Zn₃Rb₂S₄ (Ibam) by DFT-r2SCAN => bulk over shear modulus 1.87, longitudinal sound speed 3.83 km/s, transverse sound speed 2.14 km/s, mean sound speed 2.39 km/s, Debye temperature 246 K, minimum lattice thermal conductivity 0.54 W/(m K)
HfMgLi₂S₄ (I4̄m2) by DFT-r2SCAN => distance to the next valence band 0.09 eV